| Crystal | Space group | Functional | Energy above the convex hull [meV/atom] | E_coh [eV atom⁻¹] | DOS at the Fermi level [per eV per atom] | Band-structure Sommerfeld coefficient γ_band [mJ/(mol K²)] | Density [g cm⁻³] |
|---|---|---|---|---|---|---|---|
| YAgSi | P-62m | r²SCAN | 0.0 | 4.53 | 0.13 | 0.93 | 6.22 |
| ZrCuP | P-6m2 | r²SCAN | 85 | 5.28 | 0.11 | 0.81 | 6.78 |